Computed values

β-Ga1.75In0.25O3/β-Al0.75In0.5Ga0.75O3 interface on a (001) β-Ga2O3 substrate by a dielectric-dependent hybrid+SOC -> conduction-band offset (β-Al0.75In0.5Ga0.75O3 minus β-Ga1.75In0.25O3) 0.229 eV, calculated energy gap of β-Ga1.75In0.25O3 4.86 eV, calculated energy gap of β-Al0.75In0.5Ga0.75O3 4.99 eV
β-AlGaO3/β-Ga1.75Al0.25O3 interface on a (001) β-Al1.25Ga0.75O3 substrate by a dielectric-dependent hybrid+SOC -> conduction-band offset (β-Ga1.75Al0.25O3 minus β-AlGaO3) -0.807 eV, calculated energy gap of β-AlGaO3 6.410 eV, calculated energy gap of β-Ga1.75Al0.25O3 5.494 eV
InP/Ga0.75In0.25As interface on a (001) InP substrate by HSE06+SOC -> conduction-band offset (Ga0.75In0.25As minus InP) -0.247 eV, valence-band offset (InP minus Ga0.75In0.25As) -0.528 eV, calculated energy gap of InP 1.384 eV, calculated energy gap of Ga0.75In0.25As 0.609 eV
In0.6875Ga0.3125As0.5625P0.4375/InP0.5625As0.4375 interface on a (001) InP substrate by HSE06+SOC -> conduction-band offset (InP0.5625As0.4375 minus In0.6875Ga0.3125As0.5625P0.4375) -0.003 eV, valence-band offset (In0.6875Ga0.3125As0.5625P0.4375 minus InP0.5625As0.4375) 0.015 eV, calculated energy gap of In0.6875Ga0.3125As0.5625P0.4375 0.884 eV, calculated energy gap of InP0.5625As0.4375 0.896 eV
GaAs0.9375P0.0625/GaP on AlAs0.6875P0.3125(001) by HSE06+SOC -> conduction-band offset (GaP minus GaAs0.9375P0.0625) -0.022 eV, valence-band offset (GaAs0.9375P0.0625 minus GaP) 0.348 eV, calculated energy gap of GaAs0.9375P0.0625 1.416 eV, calculated energy gap of GaP 1.741 eV
BaTi0.25Sn0.75O3/KNbO3 interface on a (001) SrHfO3 substrate by a dielectric-dependent hybrid+SOC (remark: this method failed a lab check: barrier for electrons) -> conduction-band offset (KNbO3 minus BaTi0.25Sn0.75O3) -1.01 eV
β-Al0.75In0.5Ga0.75O3/β-AlIn0.25Ga0.75O3 on β-AlIn0.25Ga0.75O3(−201) by a dielectric-dependent hybrid+SOC -> conduction-band offset (β-AlIn0.25Ga0.75O3 minus β-Al0.75In0.5Ga0.75O3) 0.449 eV, calculated energy gap of β-Al0.75In0.5Ga0.75O3 4.963 eV, calculated energy gap of β-AlIn0.25Ga0.75O3 5.769 eV
GaSb/In0.0625Ga0.9375As0.3125Sb0.6875 interface on a (001) InAs substrate by HSE06+SOC -> conduction-band offset (In0.0625Ga0.9375As0.3125Sb0.6875 minus GaSb) -0.331 eV, valence-band offset (GaSb minus In0.0625Ga0.9375As0.3125Sb0.6875) 0.062 eV, calculated energy gap of GaSb 0.610 eV, calculated energy gap of In0.0625Ga0.9375As0.3125Sb0.6875 0.341 eV
Cd0.875Zn0.125Te/Mg0.8125Hg0.1875Te interface on a (001) Zn0.25Cd0.75Te substrate by HSE06+SOC -> conduction-band offset (Mg0.8125Hg0.1875Te minus Cd0.875Zn0.125Te) 0.302 eV, valence-band offset (Cd0.875Zn0.125Te minus Mg0.8125Hg0.1875Te) 0.456 eV, calculated energy gap of Cd0.875Zn0.125Te 1.30 eV, calculated energy gap of Mg0.8125Hg0.1875Te 2.06 eV
InSb0.6875As0.3125/InSb interface on a (001) InSb0.6875As0.3125 substrate by HSE06+SOC (remark: a layer has next to no gap) -> conduction-band offset (InSb minus InSb0.6875As0.3125) 0.372 eV, valence-band offset (InSb0.6875As0.3125 minus InSb) -0.200 eV, calculated energy gap of InSb0.6875As0.3125 -0.062 eV, calculated energy gap of InSb 0.111 eV
In0.25Al0.125Ga0.625N/Al0.625Ga0.375N on GaN(0001) by HSE06+SOC -> conduction-band offset (Al0.625Ga0.375N minus In0.25Al0.125Ga0.625N) 1.257 eV, calculated energy gap of In0.25Al0.125Ga0.625N 2.449 eV, calculated energy gap of Al0.625Ga0.375N 4.310 eV
GaSb/In0.25Al0.0625Ga0.6875As0.375Sb0.625 interface on a (001) GaSb substrate by HSE06+SOC -> conduction-band offset (In0.25Al0.0625Ga0.6875As0.375Sb0.625 minus GaSb) -0.375 eV, valence-band offset (GaSb minus In0.25Al0.0625Ga0.6875As0.375Sb0.625) 0.135 eV, calculated energy gap of GaSb 0.589 eV, calculated energy gap of In0.25Al0.0625Ga0.6875As0.375Sb0.625 0.349 eV
GaP0.0625As0.9375/GaP0.1875As0.8125 interface on a (001) In0.3125Al0.6875P substrate by HSE06+SOC -> conduction-band offset (GaP0.1875As0.8125 minus GaP0.0625As0.9375) 0.065 eV, valence-band offset (GaP0.0625As0.9375 minus GaP0.1875As0.8125) 0.080 eV, calculated energy gap of GaP0.0625As0.9375 1.425 eV, calculated energy gap of GaP0.1875As0.8125 1.571 eV
Pb0.5Sr0.5TiO3/SrGeO3 interface on a (001) SrGeO3 substrate by a dielectric-dependent hybrid+SOC (remark: this method failed a lab check: barrier for electrons) -> conduction-band offset (SrGeO3 minus Pb0.5Sr0.5TiO3) -1.116 eV
CdSe0.6875S0.3125/Ga0.125Al0.875Sb interface on a (110) Ga0.125Al0.875Sb substrate by HSE06+SOC (remark: this method failed a lab check: barrier for electrons) -> conduction-band offset (Ga0.125Al0.875Sb minus CdSe0.6875S0.3125) 1.344 eV
KTaO3/YScO3 interface on a (001) LaGaO3 substrate by a dielectric-dependent hybrid+SOC (remark: this method failed a lab check: barrier for electrons) -> conduction-band offset (YScO3 minus KTaO3) 3.124 eV
Ga0.0625Al0.9375Sb/Ga0.25Al0.75Sb interface on a (001) GaSb substrate by HSE06+SOC -> conduction-band offset (Ga0.25Al0.75Sb minus Ga0.0625Al0.9375Sb) 0.013 eV, valence-band offset (Ga0.0625Al0.9375Sb minus Ga0.25Al0.75Sb) -0.086 eV, calculated energy gap of Ga0.0625Al0.9375Sb 1.423 eV, calculated energy gap of Ga0.25Al0.75Sb 1.350 eV